Q: What does r²SCAN give for Sc6Bi5Te (C2/m)?
A: The unit cell volume is 644.6 Å³ and the number of formula units Z is 2.

Task: estimate the r²SCAN result for Sr2PtIn2As3 (P-6m2, #187).
Answer: volume of the unit cell (8 atoms) 214.2 Å³ and volume per atom 26.77 Å³

Task: estimate the r²SCAN result for MgTiO3 (I4/m, #87).
Answer: unit cell volume (Z = 8) 538.1 Å³

Task: estimate the MACE-MPA-0+D3(BJ) (machine-learned potential) result for CdPb3Ta4O14 (R-3m, #166).
Answer: unit-cell volume (hexagonal axes) 914.1 Å³ and number of formula units Z 3

Task: estimate the r²SCAN result for ordered Ba0.8Sr0.2O (I4/m, #87).
Answer: conventional cell volume (20 atoms) 409.6 Å³

Task: estimate the PET-MAD-S 1.6 (machine-learned potential) result for Al6AsSb5 (C2).
Answer: unit cell volume (24 atoms) 680.5 Å³

Q: What does HSEsol give for SrCd2N2 (P-3m1, #164)?
A: The unit cell volume (Z = 1) is 79.52 Å³.

Task: estimate the MACE-MPA-0 (machine-learned potential) result for Ba4SnSiO8 (Pm, #6).
Answer: unit-cell volume 274.0 Å³ and number of formula units Z 1

Q: What does r²SCAN give for Ti4BeN2 (Cmcm, #63)?
A: The unit cell volume is 324.2 Å³ and the number of formula units Z is 4.

Q: What does GGA-PBEsol give for CsNbCl6 (R-3m)?
A: The conventional cell volume (hexagonal axes) is 750.4 Å³ and the number of atoms in the cell is 24.

Q: What does GGA-PBEsol give for Hf2CN (P4/mmm, #123)?
A: The cell volume V (Z = 1) is 47.05 Å³ and the volume per atom is 11.76 Å³.

Q: What does r²SCAN give for K2TiMoO6 (P4mm)?
A: The volume of the conventional unit cell is 127.0 Å³ and the number of atoms in the cell is 10.